{"formula": "hexagonal B1 Ni4 Tb1", "sg": "P6/mmm, hexagonal", "xc": "DFT-r2SCAN", "ħω_max [meV]": 79}
{"formula": "tetragonal Al1 Cu4 Ge3 La2", "sg": "P-4m2, tetragonal", "xc": "DFT-r2SCAN", "Drude plasma frequency [eV]": 4.46, "rms electron group velocity at E_F [×10⁵ m/s]": 6.19, "resistivity–mean free path product (ρλ) [×10⁻¹⁶ Ω m²]": 16.1, "lowest Drude plasma frequency [eV]": 3.44, "largest principal value of ω_p [eV]": 4.90, "ρ × λ (best axis) [×10⁻¹⁶ Ω m²]": 13.5}
{"formula": "tetragonal Ba1 Ge2 La1 Ru2", "sg": "P4mm, tetragonal", "case": "Pt-on-Ru substitution, 1/8 substitution", "xc": "SOGGA", "DOS near E_F (about ±0.4 eV) [states/eV per atom]": 0.664}
{"formula": "triclinic C15H19BBr2Fe", "sg": "P-1, triclinic", "xc": "r2SCAN+rVV10", "Fe 3d orbital occupancy per atom": 6.7, "occupied Fe 3d band centre relative to the VBM [eV]": -0.57, "B 2p orbital occupancy per atom": 2.1, "C 2p orbital occupancy per atom": 3.2, "H 1s orbital occupancy per atom": 0.7, "occupied H 1s band centre relative to the VBM [eV]": -5.93}
{"formula": "cubic Au3 Bi4 Nd3", "sg": "I-43d, cubic", "xc": "r2SCAN+rVV10", "ΔE_f [eV/atom]": -0.86}
{"formula": "hexagonal tin telluride", "sg": "P63/mmc, hexagonal", "case": "starting from the NiAs-type structure", "xc": "RPA@r2SCAN", "ΔE_f [eV/atom]": -0.20, "measured": "SnTe (Fm-3m): formation enthalpy = -14.5 kcal/mol, or -0.314 eV/atom (298 K)"}
{"formula": "orthorhombic As3 Ba6 O1", "sg": "Cmc21, orthorhombic", "xc": "r2SCAN+rVV10", "O 2p orbital occupancy per atom": 5.3, "occupied O 2p band center relative to the Fermi level [eV]": -3.93}
{"formula": "2H delafossite silver aluminate", "case": "Si-on-Al substitution, reservoirs: phases into which the host would decompose", "xc": "r2SCAN with HSE06 band edges", "remark": "further charges may be stable", "charge-state 0 formation energy (E_F at the VB maximum) [eV]": 2.62}
{"formula": "monoclinic Hf1 O7 Rb2 Si2", "sg": "P21/m, monoclinic", "xc": "DFT-r2SCAN", "Bader partial charge averaged over Rb sites [e]": 0.87, "Bader partial charge averaged over Hf sites [e]": 2.82, "Bader partial charge averaged over Si sites [e]": 3.32, "Bader partial charge averaged over O sites [e]": -1.60}
{"formula": "hexagonal C6 Nb5 W1", "sg": "P-6m2, hexagonal", "xc": "SevenNet-l3i5 (machine-learned potential)", "bulk elastic modulus [GPa]": 273}
{"formula": "rhombohedral As1 Hg1 In1 Se1", "sg": "R3m, rhombohedral", "xc": "r2SCAN+rVV10", "Hg RMS displacement per axis at 0 K [Å]": 0.049, "In RMS displacement per axis at 0 K [Å]": 0.044, "As RMS displacement per axis at 0 K [Å]": 0.044, "Se RMS displacement per axis at 0 K [Å]": 0.046}
{"formula": "monoclinic strontium dialuminate", "sg": "C2/c, monoclinic", "xc": "DFT-r2SCAN", "fixed-lattice dE_CBM/dT at 300 K [meV/K]": -0.34, "zero-point shift ΔE_CBM excluding lattice expansion [meV]": -210, "conduction band edge shift at 300 K (fixed lattice) [meV]": -265}